DFT results

Formula & Space group & Functional & Result \\
\hline
Ag3Ga3SiSe8 & P-4 & r2SCAN + SOC & valence spin splitting 37 meV; valence spin splitting coefficient α 0.40 eV Å; conduction spin splitting 0.00 meV \\
TlNF & P2$_1$/c & r2SCAN + SOC & valence spin splitting 0.00 meV; valence spin splitting coefficient α 0.00 eV Å; conduction spin splitting 0.00 meV; conduction spin splitting coefficient α 0.00 eV Å \\
TlSr2LaS4 & P2/m & r2SCAN + SOC & valence spin splitting 0.00 meV; valence spin splitting coefficient α 0.00 eV Å; conduction spin splitting 0.00 meV; conduction spin splitting coefficient α 0.00 eV Å \\
C$_4$H$_4$CdN$_{10}$ & Pbcn & r2SCAN + SOC & valence spin splitting 0.00 meV; valence spin splitting coefficient α 0.00 eV Å; conduction spin splitting 0.00 meV; conduction spin splitting coefficient α 0.00 eV Å \\